First-principles data

compound  space group  system  theory  result
Ag₃Pb₂Ge₃As₆  I4̄3m  temperature: 300, mass of: Pb, mass: 118.7  Boltzmann equation in r2SCAN, with Pb's mass set to 118.7  mean phonon Γ/ω at 300 K (r2SCAN BTE, atomic mass of one species altered) 2.22 %
MgAlCrO4  Imma  temperature: 300, mass of: Cr, mass: 27.0  Boltzmann equation in r2SCAN, with Cr's mass set to 27  mean phonon Γ/ω at 300 K (r2SCAN BTE, atomic mass of one species altered) 0.54 %; coherence fraction κ_C/(κ_P + κ_C) at 300 K from r2SCAN BTE calculations with one element's mass modified 1.25 %; relative weight of four-phonon processes in the scattering of heat-conducting phonons at 300 K after changing the mass of one atomic species (r2SCAN Boltzmann transport) 2.5 %; phonon MFP at 50% κ_L accumulation at 300 K from the r2SCAN BTE with the atomic mass of one element modified 111.7 nm